* NaSrTbCl6 in P-31c, trigonal: r²SCAN+rVV10 average net Bader charge per Na atom 0.88 e, average net Bader charge per Sr atom 1.66 e, average net Bader charge per Tb atom 2.14 e, average net Bader charge per Cl atom -0.78 e
* CaPdAl in Pnma, orthorhombic: r2SCAN meta-GGA average net Bader charge per Ca atom 1.35 e, average net Bader charge per Pd atom -2.28 e, average net Bader charge per Al atom 0.93 e
* C16H16N2O10Zn in P1, triclinic: r²SCAN+rVV10 average net Bader charge per N atom -1.34 e, average net Bader charge per H atom 0.26 e, average net Bader charge per Zn atom 1.39 e, average net Bader charge per C atom 0.60 e, average net Bader charge per O atom -1.26 e
* CaMg11Rh in C2/m, monoclinic: r2SCAN meta-GGA average net Bader charge per Ca atom 1.34 e, average net Bader charge per Mg atom 0.82 e, average net Bader charge per Rh atom -6.71 e
* CuMoTeO6 in P21212, orthorhombic: r²SCAN+U+rVV10 average net Bader charge per Cu atom 1.32 e, average net Bader charge per Mo atom 2.75 e, average net Bader charge per Te atom 2.46 e, average net Bader charge per O atom -1.09 e
* Ni3RuPt in P-1: r2SCAN meta-GGA average net Bader charge per Ni atom 0.17 e, average net Bader charge per Ru atom 0.07 e, average net Bader charge per Pt atom -0.58 e
* CaIrZnAl in Amm2, orthorhombic: r2SCAN meta-GGA average net Bader charge per Ca atom 1.39 e, average net Bader charge per Ir atom -2.80 e, average net Bader charge per Zn atom -0.04 e, average net Bader charge per Al atom 1.45 e
* LaPt2GaAl in P4/nmm, tetragonal: r2SCAN meta-GGA average net Bader charge per La atom 1.65 e, average net Bader charge per Pt atom -1.93 e, average net Bader charge per Ga atom 0.41 e, average net Bader charge per Al atom 1.80 e
* TiIrZn3 in P21/m, monoclinic: r2SCAN meta-GGA average net Bader charge per Ti atom 1.49 e, average net Bader charge per Ir atom -1.53 e, average net Bader charge per Zn atom 0.01 e
* Am6VO12 in R-3, rhombohedral: r2SCAN meta-GGA average net Bader charge per Am atom 2.14 e, average net Bader charge per V atom 2.27 e, average net Bader charge per O atom -1.26 e
* YCu4P3 in P4/nmm, tetragonal: r2SCAN meta-GGA average net Bader charge per Y atom 1.76 e, average net Bader charge per Cu atom 0.20 e, average net Bader charge per P atom -0.86 e
* Y3ScZn in Cmcm, orthorhombic: r2SCAN meta-GGA average net Bader charge per Sc atom 0.07 e, average net Bader charge per Zn atom -1.68 e
* LaPtSi in P213: r2SCAN meta-GGA average net Bader charge per La atom 1.57 e, average net Bader charge per Pt atom -2.11 e, average net Bader charge per Si atom 0.54 e
* SrAg2HfF8 in Pmmm: r2SCAN meta-GGA average net Bader charge per Ag atom 0.82 e, average net Bader charge per Sr atom 1.72 e, average net Bader charge per Hf atom 2.94 e, average net Bader charge per F atom -0.79 e
* TaCo4Zn in F-43m, cubic: r2SCAN meta-GGA average net Bader charge per Ta atom 1.20 e, average net Bader charge per Co atom -0.35 e, average net Bader charge per Zn atom 0.19 e
* Ce8CoGa3 in P63mc, hexagonal: r2SCAN meta-GGA average net Bader charge per Ce atom 0.74 e, average net Bader charge per Co atom -1.30 e, average net Bader charge per Ga atom -1.54 e
* YZr2As3 in Immm, orthorhombic: r2SCAN meta-GGA average net Bader charge per Y atom 1.73 e, average net Bader charge per Zr atom 1.71 e, average net Bader charge per As atom -1.72 e
* Mg14NbGa in Amm2, orthorhombic: r2SCAN meta-GGA average net Bader charge per Mg atom 0.55 e, average net Bader charge per Nb atom -4.52 e, average net Bader charge per Ga atom -2.10 e
* Ce3RhPt2InPb2 in Amm2, orthorhombic: r2SCAN meta-GGA average net Bader charge per Ce atom 1.49 e, average net Bader charge per Rh atom -0.97 e, average net Bader charge per Pt atom -1.55 e, average net Bader charge per In atom 0.08 e, average net Bader charge per Pb atom -0.25 e
* Ti6Rh2Al in C2/m, monoclinic: r2SCAN meta-GGA average net Bader charge per Ti atom 0.66 e, average net Bader charge per Rh atom -2.16 e, average net Bader charge per Al atom 0.33 e
* Cs2AgHgCl5 in Cmc21, orthorhombic: r²SCAN+rVV10 average net Bader charge per Cs atom 0.86 e, average net Bader charge per Ag atom 0.56 e, average net Bader charge per Hg atom 0.94 e, average net Bader charge per Cl atom -0.64 e
* Fe2NiAl4 in I4/mmm, tetragonal: r2SCAN meta-GGA average net Bader charge per Fe atom -2.07 e, average net Bader charge per Ni atom -1.84 e, average net Bader charge per Al atom 1.50 e
* LaFeN3 in C2/m, monoclinic: r2SCAN meta-GGA average net Bader charge per La atom 1.92 e, average net Bader charge per Fe atom 0.76 e, average net Bader charge per N atom -0.89 e
* MnTi3O8 in P63mc, hexagonal: r²SCAN+U average net Bader charge per Mn atom 2.03 e, average net Bader charge per Ti atom 2.36 e, average net Bader charge per O atom -1.14 e
* MnNi5Si in P4/mmm, tetragonal: r2SCAN meta-GGA average net Bader charge per Mn atom 0.70 e, average net Bader charge per Ni atom -0.27 e, average net Bader charge per Si atom 0.67 e
* La6AlSe5 in C2/m, monoclinic: r²SCAN+rVV10 average net Bader charge per La atom 1.50 e, average net Bader charge per Al atom -1.66 e, average net Bader charge per Se atom -1.47 e
* YNiAl6 in P4/mmm: r2SCAN meta-GGA average net Bader charge per Y atom 1.57 e, average net Bader charge per Ni atom -3.52 e
* Na4NpS5 in I4/m, tetragonal: r2SCAN meta-GGA average net Bader charge per Na atom 0.86 e, average net Bader charge per Np atom 2.04 e, average net Bader charge per S atom -1.10 e
* IrPdZn5 in P4/mmm, tetragonal: r2SCAN meta-GGA average net Bader charge per Ir atom -1.15 e, average net Bader charge per Pd atom -0.67 e, average net Bader charge per Zn atom 0.36 e
* SrNi4Ga8 in I4/mmm, tetragonal: r2SCAN meta-GGA average net Bader charge per Sr atom 1.25 e, average net Bader charge per Ni atom -0.39 e, average net Bader charge per Ga atom 0.04 e
* Ba5SrCa5 in P-6m2: r2SCAN meta-GGA average net Bader charge per Ba atom 0.62 e, average net Bader charge per Sr atom -0.35 e, average net Bader charge per Ca atom -0.51 e
* AgSiF5 in C2/c, monoclinic: r2SCAN meta-GGA average net Bader charge per Ag atom 0.86 e, average net Bader charge per Si atom 3.42 e, average net Bader charge per F atom -0.85 e